{"compound": "orthorhombic AgMgVF6", "space_group": "No. 74", "method": "r²SCAN", "unit cell volume (Z = 4) [Å³]": 544.7}
{"compound": "tetragonal RhPtNiAl3", "space_group": "No. 99", "method": "GGA-PBEsol", "unit cell volume (Z = 1) [Å³]": 78.45, "volume per atom [Å³]": 13.07}
{"compound": "tetragonal HgInGa3", "space_group": "No. 107", "method": "r²SCAN", "unit cell volume [Å³]": 216.5, "number of atoms in the cell": 10, "volume per atom [Å³]": 21.65}
{"compound": "cubic NaTi2O4", "space_group": "No. 227", "method": "r²SCAN", "unit cell volume [Å³]": 643.4, "number of formula units Z": 8}